First-principles data

compound	space group	system	functional	remark	result
HfCuSiAs(001) slab	P4/nmm, tetragonal	-	DFT (PBEsol)	-	surface energy 1.51 J/m²
AlPO4	I-4, tetragonal	-	r2SCAN meta-GGA	-	rms displacement at 298 K (Al, c) 0.093 Å; rms displacement at 298 K (Al, perpendicular to c) 0.095 Å; rms displacement at 298 K (P, c) 0.091 Å; rms displacement at 298 K (P, perpendicular to c) 0.092 Å; rms displacement at 298 K (O, c) 0.134 Å; rms displacement at 298 K (O, perpendicular to c) 0.123 Å
HfZrSSe3	Pm, monoclinic	-	r²SCAN+D3(BJ)	-	onset of strong absorption (10 per μm) 1.763 eV; reflectance at 589 nm 43.11 %; refractive index at 589 nm 4.309; extinction coefficient at 589 nm 1.453; refractive index at 193 nm 1.993; extinction coefficient at 193 nm 2.045
Y3ONS2	C2/m	S vacancy, site 4i at 0.22 0 0.15, in the growth that favours it most	r²SCAN with HSE06 band edges	further charges may be stable	formation energy with Fermi level at valence band top (charge +2) -2.35 eV; formation energy with Fermi level at valence band top (charge 0) 1.67 eV